Calculated properties

crystal; space group; system; theory; remark; result
Ba2TiS4; Pnma; Ho-for-Ba substitution (HoBa), 4c site (0.02, 0.25, 0.17); r2SCAN+rVV10 with HSE06 band edges; further charges may be stable; emission width at 300 K (hole capture at charge 0) 0.40 eV
ordered Ga0.5Al1.5O3; P-1; Mg-for-Al substitution (MgAl), Wyckoff position 2i (0.32, 0.08, 0.68); r2SCAN with HSE06 band edges; further charges may be stable; emission width at 300 K (electron capture at charge 0) 0.74 eV
BaTi4O9; Pmmn; Ti self-interstitial (Ti_i); r2SCAN with HSE06 band edges; further charges may be stable; emission width at 300 K (hole capture at charge +3) 0.63 eV
GaNbO4; C2/m; Si-for-Ga substitution (SiGa); r2SCAN with HSE06 band edges; further charges may be stable; emission width at 300 K (hole capture at charge 0) 0.68 eV
CaC2; I4/mmm; C vacancy; r2SCAN with HSE06 band edges; -; emission width at 300 K (hole capture at charge 0) 0.53 eV
CdBeSe2; Pna2_1; F-for-Se substitution (FSe), 4a position with (x, y, z) = (0.11, 0.15, 0.6); r2SCAN with HSE06 band edges; -; emission width at 300 K (hole capture at charge -1) 0.39 eV
Na2PdO2; Immm; Ca on Na's site; r2SCAN with HSE06 band edges; further charges may be stable; emission width at 300 K (hole capture at charge 0) 0.57 eV
CaBi2O4; C2/c; Ni-for-Ca substitution (NiCa), 8f (0.21, 0.21, 0.34); r2SCAN with HSE06 band edges; -; emission width at 300 K (electron capture at charge +1) 0.59 eV
wolframite-type ScNbO4; P2/c; N-for-O substitution (NO), 4g site at (0.28, 0.39, 0.06); HSE06; further charges may be stable; emission width at 300 K (electron capture at charge 0) 0.75 eV
Ba2SrWO6; R-3; K-for-Ba substitution (KBa); r2SCAN with HSE06 band edges; -; emission width at 300 K (electron capture at charge 0) 0.77 eV
WO(P2O7); C2/m; O self-interstitial (O_i); r2SCAN+rVV10 with HSE06 band edges; -; emission width at 300 K (electron capture at charge +1) 0.83 eV
SrLaSbTe; R3m; C-for-Sb substitution (CSb); r2SCAN+rVV10 with HSE06 band edges; further charges may be stable; emission width at 300 K (electron capture at charge 0) 0.31 eV